- CdSb2Sn (I-42d), hole transport: r2SCAN + spin-orbit coupling (remark: The undoped crystal's own electrons and holes change the coefficient by 10 μV/K or more up to 10¹⁹ per cm³ at 300 K, up to 10¹⁹ at 600 K and up to 10²⁰ at 900 K, and the second set's often at heavier doping and lower temperature too. Those values, of which some even have their sign reversed, hang on the gap, and on giving electrons and holes the same relaxation time. r2SCAN usually makes a gap too narrow) S (300 K, doping 1e+18 cm⁻³) 20 μV/K, S (300 K, doping 1e+19 cm⁻³) 173 μV/K, S (300 K, doping 1e+20 cm⁻³) 68 μV/K